Formula	Symmetry	Case	Method	Remark	Result
HgWO4	C2/c	-	r2SCAN shifted to the HSE06 gap	-	direct-transition absorption onset at α = 1 × 10⁴ cm⁻¹ 4.14 eV; theoretical onset energy in excess of the band gap E_g 0.40 eV; direct-transition absorption onset at α = 10 × 10⁴ cm⁻¹ 4.69 eV; direct contribution to the absorption coefficient at 589 nm 0.00 per μm; limiting efficiency of a 0.5-micrometre-thick solar cell based on the direct absorption spectrum 0.0 %
ScSbO4	Cmmm	-1.6% uniaxial strain parallel to [010]	PET-OMat-S+D3(BJ) (machine-learned potential)	-	V/N 11.9 A^3/atom
In4GaAs4P	R3m	-	PET-OMAD-S (machine-learned potential)	without LO-TO splitting	ω_max(Γ) 313 cm^-1
saltonseaite (K3NaMnCl6)	R-3c	-	r2SCAN+U+rVV10	-	modulus of rigidity 13.9 GPa; E-modulus 34.7 GPa; Poisson's ratio 0.25; ρ 2.39 g/cc; inverse volume compressibility 23.4 GPa; universal anisotropy index A^U 0.04
Ba3(BO3)P	P63/mmc	-	r²SCAN	-	EFG V_zz (B) 2.69 ×10²¹ V/m²; EFG asymmetry parameter η at the B site 0.00; magnitude of the B quadrupole coupling constant 2.64 MHz; highest B NQR frequency 1.32 MHz; EFG V_zz (P) -1.10 ×10²¹ V/m²; EFG asymmetry parameter η at the P site 0.00
NdCu4Au	F-43m	-	r²SCAN	-	modulus of rigidity 36.4 GPa; E-modulus 99.5 GPa; Poisson's ratio 0.36; ρ 10.7 g/cc; inverse volume compressibility 123 GPa; universal anisotropy index A^U 0.02
Zr10Ga3Bi3	P-62m	(11-22) surface	r²SCAN	-	surface energy σ 1.47 J/m2
HfNi3Pt4	I4/mmm	-	r2SCAN + SOC	-	orbital magnetic moment of hafnium with spins along the a axis -0.002 μ_B
Mg4CoIn	Immm	-	r²SCAN	-	ω_p 2.77 eV; square root of the mean-square Fermi velocity 5.32 ×10⁵ m/s; λ × ρ_0 37.1 ×10⁻¹⁶ Ω m²; smallest intraband plasma frequency 2.36 eV; maximum plasma energy ħω_p 3.14 eV; ρ × λ (best axis) 29.0 ×10⁻¹⁶ Ω m²
Hf2Pt2InSb	P-4m2	-	GGA-PBEsol	-	formation energy per atom -0.90 eV/atom
ZrSnSeS3	Pmn21	-	r2SCAN+rVV10	-	Bader volume averaged over Zr sites 12.6 Å^3; Bader volume averaged over Sn sites 15.2 Å^3; Bader volume averaged over Se sites 30.6 Å^3; Bader volume averaged over S sites 28.9 Å^3
TaCu2	Fd-3m	(110) biaxial strain, ε_∥ = +1.6%, ε_⊥ = 0	OFR2	-	density of states N(E) averaged over approximately E_F ± 0.2 eV 1.859 states/eV per atom
SbS	P-3m1	-	r2SCAN+rVV10	-	400–700 nm absorption cross section per volume of a sphere in water in the small-particle limit 6.9 μm²/μm³; 700–1350 nm absorption cross section per volume of a sphere in water in the small-particle limit 2.0 μm²/μm³
C5H4N2O7U	P21/c	-	r2SCAN+rVV10	-	theoretical direct band gap 2.73 eV; theoretical fundamental gap including spin–orbit effects 2.47 eV
Rb2CsTcO4	I-4	-	GGA-PBEsol	-	softest optical mode frequency at q = 0 (negative if unstable) 45.64 cm^-1
LaMg2	P63/mmc	-	r²SCAN	-	ρ (I ∥ a) at room temperature 140 μΩ·cm; electrical resistivity along the c axis at room temperature 200 μΩ·cm
Ba2Sr3Zn4	P21/c	-	r²SCAN	-	net magnetization 0.03 μ_B/atom
CaLaMgZn	F-43m	-	r²SCAN	-	electron occupation of the 5d subshell per lanthanum atom 3.2; occupied La 5d band centre relative to E_F -1.28 eV; electron occupation of the 4f subshell per lanthanum atom 0.1; occupied La 4f band centre relative to E_F -0.56 eV; electron occupation of the 3d subshell per zinc atom 10; occupied Zn 3d band centre relative to E_F -6.95 eV
PuGa2	P6/mmm	-	r²SCAN	-	V/N 22.0 A^3/atom
K3Ag3Bi2	R-3m	-	r2SCAN+rVV10	-	Bader volume averaged over K sites 23.0 Å^3; Bader volume averaged over Ag sites 27.9 Å^3; Bader volume averaged over Bi sites 47.7 Å^3
SnGe5C2	R3m	-	TM	-	density of states N(E) averaged over approximately E_F ± 0.2 eV 0.089 states/eV per atom
SiGe(110) (F-43m)/Zn2V2O7(021) (C2/m) heterointerface	-	-	r2SCAN+rVV10 with HSE06 band edges	-	VBM of the film relative to the substrate 3.19 eV; CBM of the film relative to the substrate 0.752 eV
CeAgGe	P63mc	-	r²SCAN	-	bulk modulus K 74 GPa
ZnGa2S4	P-42m	-	HSE	-	theoretical direct band gap 3.18 eV; theoretical fundamental gap including spin–orbit effects 3.15 eV
Si2As2H7	P21/c	-	r²SCAN	-	theoretical energy gap 3.37 eV
Sc2Si2Se7	C2/m	-	r²SCAN	-	softest optical mode frequency at q = 0 (negative if unstable) -127.1 cm^-1; mean electronic dielectric constant ε_∞ 8.438; n_avg (long-wavelength limit, mean over directions) 2.905
Al3NAs2	Imm2	-	WC	-	V/N 18.0 A^3/atom
strontium molybdate(VI)	P21/m	-	r2SCAN+rVV10	-	theoretical energy gap 4.41 eV
LaPdGeO	P4/nmm	-	rev-vdW-DF2	-	V/N 18.1 A^3/atom
SrLaCuSi3	Fmmm	-	r²SCAN	-	magnitude of the La quadrupole coupling constant 8.70 MHz; highest La NQR frequency 1.83 MHz; EFG V_zz (Cu) 2.81 ×10²¹ V/m²; EFG asymmetry parameter η at the Cu site 0.19; magnitude of the Cu quadrupole coupling constant 15.0 MHz; highest Cu NQR frequency 7.53 MHz
LiAgGa2Te4	I-4	+2.4% uniaxial strain parallel to [110]	LDA	-	theoretical energy gap 0.85 eV
Ba2BiSbO6	Pn-3	-	r²SCAN	-	ρ 7.39 g/cc